First-principles data

Al₄Mo (I4/m) by r²SCAN+SOC → volume of the unit cell 150.8 Å³, number of atoms in the cell 10
Co₂MoW (P4/mmm) by DFT-PBEsol → volume of the unit cell 50.45 Å³, number of formula units Z 1
HgNa₂Ge (P6₃/mmc) by r²SCAN+rVV10 → volume of the unit cell 185.2 Å³, number of atoms in the cell 8
P2-CoNaO₂ by DFT-PBEsol → volume of the unit cell 74.50 Å³, number of atoms in the cell 8
TiPuO₅ (C2/m) by r²SCAN+U → volume of the unit cell (Z = 2) 180.3 Å³
YFe2RuB2 (R-3m) by DFT-r2SCAN → volume of the unit cell (hexagonal axes, 54 atoms) 655.6 Å³
AlBaSi (P6̄m2) by DFT-PBEsol → volume of the unit cell 81.08 Å³, number of atoms in the cell 3
PbZnSSe (R3m) by DFT-PBE → volume of the unit cell (hexagonal axes, Z = 3) 328.6 Å³
Ga₄TeSe₃ (Cm) by PET-OMat-S+D3(BJ) (machine-learned potential) → volume of the unit cell 829.0 Å³, number of formula units Z 4
Zn₂CuP₂O₈ (P1̄) by DFT-PBEsol → volume of the unit cell (Z = 1) 144.2 Å³
Sr₂SiGeS₆ (Fm3̄m) by DFT-PBEsol → volume of the unit cell 827.1 Å³, number of formula units Z 4
GeSiN₂O (Cc) by MACE-MPA-0 (machine-learned potential) → volume of the unit cell 264.5 Å³, number of formula units Z 4
Y₂Tl₂S₃O (Pm) by DFT-PBE → volume of the unit cell 201.5 Å³, number of formula units Z 1, volume per atom 25.19 Å³
VHfN₂ (P3̄m1) by PET-OMat-S (machine-learned potential) → volume of the unit cell (4 atoms) 42.62 Å³
ordered Al₀.₅Ga₀.₅Se₀.₅S₀.₅ (Pm) by SCAN+rVV10 (remark: doubtful: the cell isn't fully relaxed) → volume of the unit cell 187.0 Å³, number of atoms in the cell 8, volume per atom 23.37 Å³
ordered Ge₀.₃₇₅Si₀.₆₂₅ (Pm) by DFT (LDA) → volume of the unit cell 165.0 Å³, number of atoms in the cell 8, volume per atom 20.63 Å³
1T-HfS₂ by PBE+D3(BJ) → volume of the unit cell (3 atoms) 64.68 Å³
MoNbTa₂P₄ (P3m1) by DFT-PBEsol → volume of the unit cell 121.2 Å³, number of formula units Z 1
Pt₂SSe₃ (Cm) by rVV10 → volume of the unit cell 509.2 Å³, number of formula units Z 4
ordered Ga₀.₈Al₀.₂P₀.₄As₀.₆ (R3m) by PBE+D4 → volume of the unit cell (hexagonal axes, 30 atoms) 653.0 Å³
Sn₂EuBaO₆ (P4/mmm) by DFT-PBEsol → volume of the unit cell 139.0 Å³, number of formula units Z 1
Mo₂Hf₂KRbCs₂N₈ (P2₁) by DFT-HSE06 → volume of the unit cell 655.0 Å³, number of formula units Z 2
La2Hf3O9 (C2/m) by r²SCAN+rVV10 → volume of the unit cell 808.6 Å³, number of atoms in the cell 56
MoSi₂ (P6/mmm) by PET-MAD-S 1.6 (machine-learned potential) → volume of the unit cell 40.53 Å³, number of formula units Z 1
anatase-type ZrO₂ by PET-OMAD-S+D3(BJ) (machine-learned potential) → volume of the unit cell (12 atoms) 167.8 Å³
AlIn₃SbP₃ (Pmm2) by r²SCAN+SOC → volume of the unit cell 211.8 Å³, number of formula units Z 1, volume per atom 26.47 Å³
AgAuZr₄ (P4/mmm) by DFT-r2SCAN → volume of the unit cell (Z = 1) 127.3 Å³, volume per atom 21.22 Å³
Au₃Y₂Ca (P4/mmm) by DFT-r2SCAN → volume of the unit cell 139.7 Å³, number of formula units Z 1, volume per atom 23.28 Å³
AgI₃ (R3̄m) by r²SCAN+rVV10 → volume of the unit cell (hexagonal axes) 458.8 Å³, number of formula units Z 3, volume per atom 38.23 Å³
RuRh3Co2 (P3m1) by DFT-PBEsol → volume of the unit cell 75.52 Å³, number of formula units Z 1
Tl3SO4F (P-43m) by DFT-HSE06 → volume of the unit cell (9 atoms) 180.2 Å³, volume per atom 20.02 Å³
Ti₅Si (Cmmm) by GAM → volume of the unit cell 189.7 Å³, number of formula units Z 2, volume per atom 15.81 Å³